DFT results

According to r²SCAN, the (110) surface of BiMg2O2(PO4) (space group Cmcm) (ending in MgO over 2 O, from the bulk band edges) has an E_vac − E_VBM of 6.8 eV.
According to HSE06, the (110) surface of chalcopyrite ZnSnAs2 (space group I-42d) (ending in As over ZnSn, from the bulk band edges) has an E_vac − E_VBM of 5.2 eV.